Simulation summary

Task: estimate the DFT-r2SCAN result for intermetallic La3Au8Al3 (C2/m, no. 12).
Answer: unit-cell volume 593.6 Å³ and number of atoms in the cell 28

Task: estimate the DFT-PBEsol result for bcc cobalt metal.
Answer: unit-cell volume 21.22 Å³, number of atoms in the cell 2 and volume per atom 10.61 Å³

Task: estimate the DFT-r2SCAN result for NaScS2 (sodium scandium sulfide) (R-3m, no. 166).
Answer: unit-cell volume (hexagonal axes, 12 atoms) 240.7 Å³

Task: estimate the r²SCAN+SOC result for ZrHf2Se (Cmcm).
Answer: unit-cell volume 323.5 Å³ and number of formula units Z 4

Task: estimate the PET-OMAD-S (machine-learned potential) result for GaLiSTe (I212121, no. 24).
Answer: unit-cell volume (Z = 4) 382.5 Å³

Task: estimate the optB88-vdW result for CdNa2Ge2S6 (Cc, no. 9).
Answer: unit-cell volume (Z = 4) 1068 Å³

Q: What does DFT-r2SCAN give for Hf6CO2 (P-31m, no. 162)?
A: The unit-cell volume is 140.0 Å³ and the number of formula units Z is 1.

Task: estimate the DFT-PBEsol result for GaSc5N6 (Amm2).
Answer: unit-cell volume (24 atoms) 308.1 Å³

Q: What does DFT-r2SCAN give for KScSe2 (potassium scandium selenide) (R-3m, no. 166)?
A: The unit-cell volume (hexagonal axes) is 313.3 Å³ and the number of formula units Z is 3.

Q: What does DFT-PBEsol give for cinnabar (HgS) (P3221)?
A: The unit-cell volume (6 atoms) is 137.8 Å³.

Q: What does DFT-r2SCAN give for GaAl2P2As (I-4m2)?
A: The unit-cell volume (12 atoms) is 254.2 Å³.

Q: What does DFT-HSE06 give for LiLaO(OH)2 (P21)?
A: The unit-cell volume is 160.7 Å³ and the number of formula units Z is 2.